- CoPt3Ni4 (C2/m, #12): SevenNet-l3i5 (machine-learned potential) cell volume V (16 atoms) 207.4 Å³, volume per atom 12.96 Å³
- RuCu3Al6 (P3m1, #156): HSEsol cell volume V (10 atoms) 146.9 Å³
- Ga2BiTe (P-3m1, #164): r2SCAN+rVV10 cell volume V (8 atoms) 249.0 Å³
- Sr2Ca2Bi2S (Fmmm, #69): GGA-PBEsol cell volume V 923.6 Å³, number of formula units Z 4